## AgZn2GaSe4 in I-42m, Al on Zn's site
HSE06 hybrid DFT results
charge-state transition level (+/0) referenced to the VBM: 1.82 eV
charge-state transition level (+/0) under the CBM: 0.02 eV

## Ga(CH2N2)(CH4N2)(CH5PO3N2)2(PO3)(OH)2·H2O in P1
HSE06+D3 results
calculated band gap: 6.0 eV

## MgNSc2 in R-3m
vdW-DF results
volume: 18 Å3/atom

## Ga3Ge2Ti3Zn in P-62m
HSE12 results
calculated band gap: 0.0 eV

## Mg2InSbO6 in R3, at 300 K
r2SCAN meta-GGA results
wavenumber below which vibrational modes carry 50% of the heat current: 71 cm-1
wavenumber below which vibrational modes carry 90% of the heat current: 133 cm-1

## Al2W3O12 (aluminium tungstate) in Pbcn
r2SCAN+rVV10 results
enthalpy of formation: -2.6 eV/atom

## AuPd2Zn5 in I4/mmm
r2SCAN meta-GGA results
enthalpy of formation: -0.4 eV/atom

## hexagonal ZrO in P-62m
r2SCAN meta-GGA results
density ρ: 6.92 g cm⁻³
ΔE vs. competing phases: -42 meV per atom
cohesive energy: 7.17 eV/atom
electronic density of states at the Fermi level N(EF): 0.02 per eV per atom

## AlCCo2La in Cmcm
r2SCAN meta-GGA results
magnitude of the Co quadrupole coupling constant: 30.9 MHz
Co NQR frequency ν_NQR (highest line): 6.16 MHz
electric field gradient Vzz at Al: 2.51 ×10²¹ V/m²
ηQ(Al): 0.46
magnitude of the Al quadrupole coupling constant: 8.91 MHz
Al NQR frequency ν_NQR (highest line): 2.58 MHz

## BaLu2S4 in Pnma
r2SCAN meta-GGA results
bulk modulus: 68 GPa

## SrZn5 in P6/mmm
r2SCAN meta-GGA results
root-mean-square displacement of Sr along one axis at 298 K: 0.096 Å
root-mean-square displacement of Zn along one axis at 298 K: 0.108 Å

## CuNb2 in Fmmm
r2SCAN meta-GGA results
volume: 16 Å3/atom

## K3NpO9U2 in P-3m1
r2SCAN meta-GGA results
minimum neptunium–oxygen bond distance d_min: 2.14 Å
minimum uranium–oxygen bond distance d_min: 2.15 Å
minimum potassium–oxygen bond distance d_min: 3.04 Å

## MoSe3TaTe in Cm, two-dimensional crystal, layer count 1
r2SCAN+D3(BJ) results
energy of cleavage: 0.4 J m⁻²

## MoNb3 in Fm-3m
phonons alone in PBEsol, at 300 K results
electronic mean free path ℓ at T = 300 K: 5.7 nm

## H7Mg2Na3 in I4/mmm
r2SCAN meta-GGA results
average Bader charge of Na: 0.87 e
average Bader charge of Mg: 1.66 e
average Bader charge of H: -0.84 e